| Crystal | Symmetry | Functional | Result |
|---|---|---|---|
| YPd3S4 | Pm-3n | r2SCAN meta-GGA | heat capacity at 50 K and constant volume 56.0 J/(mol K); heat capacity at 100 K and constant volume 112.0 J/(mol K); heat capacity at 200 K and constant volume 164.8 J/(mol K); heat capacity at 298 K and constant volume 182.4 J/(mol K); heat capacity at 600 K and constant volume 195.2 J/(mol K); heat capacity at 1000 K and constant volume 197.6 J/(mol K) |
| Ca2BiAs2 | P4/mbm | r2SCAN+rVV10 | ΔE_hull 89 meV atom⁻¹; E_coh 3.56 eV/atom; electronic DOS g(E_F) 0.29 per eV per atom; bare Sommerfeld coefficient 3.40 mJ/(mol K²); volumetric mass density 5.75 g/cm³; ΔH_f (incl. SOC) -0.924 eV/atom |